film of tetragonal ZrO$_2$(101) on Rh(111) / r2SCAN+rVV10 (remark: it rests on a soft mode; this method missed its lab check) / static relative permittivity of the film normal to the interface: 47.3